Experimentally, ZrGeO4 (I41/a) has a bulk modulus of 238 GPa. According to GGA-PBEsol, rhombohedral zirconium orthogermanate (space group R-3m, no. 166) has a bulk modulus of 217 GPa.

At the r²SCAN level, orthorhombic ordered Mg0.4Zn0.6 (space group Fdd2, no. 43) shows a plasma frequency of 6.14 eV, a rms Fermi velocity of 8.88 ×10⁵ m/s, a resistivity times mean free path of 12.5 ×10⁻¹⁶ Ω m², a lowest plasma frequency of 5.59 eV, a highest plasma frequency of 6.71 eV and a resistivity times mean free path along best axis of 10.7 ×10⁻¹⁶ Ω m².